crystalline Ni/amorphous HfO2, with 2 interfacial O atoms per nm² by r2SCAN with HSE06 band edges (remark: a learned potential made the glass; doubtful) => p-type Schottky barrier height 3.027 eV
MgNi/amorphous HfSiO4 by r2SCAN with HSE06 band edges (remark: a learned potential made the glass; doubtful) => p-type Schottky barrier height 5.03 eV
CaLa/amorphous HfO2 by r2SCAN with HSE06 band edges (remark: a learned potential made the glass; doubtful) => p-type Schottky barrier height 4.57 eV
largely disordered BePt on amorphous ZrO2 with 2 O/nm² between them by r2SCAN with HSE06 band edges (remark: a learned potential made the glass; doubtful) => p-type Schottky barrier height 3.346 eV
amorphous Ti0.8Nb0.2O2.1 deposited on GaN by r2SCAN with hybrid band edges (remark: a learned potential made the glass) => VBM of the semiconductor relative to the insulator 0.821 eV
amorphous Be2La2O5 deposited on GaN by r2SCAN with hybrid band edges (remark: a learned potential made the glass) => VBM of the semiconductor relative to the insulator 0.887 eV
Ag/amorphous SiO2 by r2SCAN with HSE06 band edges (remark: a learned potential made the glass; doubtful) => p-type Schottky barrier height 5.25 eV
Na/InAlAs2(110) Schottky contact by r2SCAN with HSE06 band edges (remark: this method failed a lab check: a barrier's change between two contacts on one III–V crystal; this method failed a lab check: a barrier's change between two nitrides or other such compounds on Si or Ge) => p-type Schottky barrier height 1.16 eV
single-layer BiOI/Ag(111) interface by r2SCAN+rVV10 with HSE06 band edges (remark: this method failed a lab check: a barrier's change between two contacts, against spectra) => p-type Schottky barrier height 2.62 eV
crystalline W3MoC4/amorphous ZrO2, with 2 interfacial O atoms per nm² by r2SCAN with HSE06 band edges (remark: a learned potential made the glass; doubtful) => p-type Schottky barrier height 3.358 eV
amorphous SrCaO (80% Sr) deposited on 4H-SiC by r2SCAN with hybrid band edges (remark: a learned potential made the glass) => VBM of the semiconductor relative to the insulator 1.608 eV
Sb3Al on amorphous HfO2 by r2SCAN with HSE06 band edges (remark: a learned potential made the glass; doubtful) => p-type Schottky barrier height 4.116 eV
crystalline AuNi/amorphous ZrO2, with 4.5 interfacial O atoms per nm² by r2SCAN with HSE06 band edges (remark: a learned potential made the glass; doubtful) => p-type Schottky barrier height 2.356 eV
crystalline Zr3HfC4 on amorphous HfSiO4 with 2 O/nm² between them by r2SCAN with HSE06 band edges (remark: a learned potential made the glass; doubtful) => p-type Schottky barrier height 4.817 eV
amorphous BeO deposited on 4H-SiC by r2SCAN with hybrid band edges (remark: a learned potential made the glass) => VBM of the semiconductor relative to the insulator 2.665 eV
Mn/amorphous HfSiO4 by r2SCAN with HSE06 band edges (remark: a learned potential made the glass; doubtful) => p-type Schottky barrier height 4.38 eV
Nb3Si/amorphous HfSiO4 by r2SCAN with HSE06 band edges (remark: a learned potential made the glass; doubtful) => p-type Schottky barrier height 4.49 eV
Ca3Pb/amorphous HfO2 by r2SCAN with HSE06 band edges (remark: a learned potential made the glass; doubtful) => p-type Schottky barrier height 4.688 eV
single-layer BiOCl/HfSiS interface by r2SCAN+rVV10 with HSE06 band edges (remark: this method failed a lab check: a barrier's change between two contacts, against spectra) => p-type Schottky barrier height 3.44 eV
IrSi3/amorphous Al2O3 by r2SCAN with HSE06 band edges (remark: a learned potential made the glass; doubtful) => p-type Schottky barrier height 4.24 eV
TiSi(001)/Bi2Se3(0001) Schottky contact by r2SCAN+rVV10 with HSE06 band edges (remark: this method failed a lab check: a barrier's change between two metals on one substrate) => p-type Schottky barrier height 0.66 eV
largely disordered NiTa/amorphous Al2O3 by r2SCAN with HSE06 band edges (remark: a learned potential made the glass; doubtful) => p-type Schottky barrier height 4.425 eV
amorphous Ti0.7Hf0.3O2 deposited on 4H-SiC by r2SCAN with hybrid band edges (remark: a learned potential made the glass) => VBM of the semiconductor relative to the insulator 2.00 eV
amorphous Sc0.5Si0.5O1.5N0.17 deposited on GaN by r2SCAN with hybrid band edges (remark: a learned potential made the glass) => VBM of the semiconductor relative to the insulator 0.619 eV